DFT results

PET-OMat-S (machine-learned potential) run on TiYN₂ (space group R3̄m, rhombohedral) finished: GH = 134.3 GPa, E_VRH = 328.3 GPa, elastic tensor component C11 = 350.6 GPa, elastic tensor component C12 = 106.0 GPa, elastic tensor component C13 = 115.8 GPa, elastic tensor component C33 = 398.7 GPa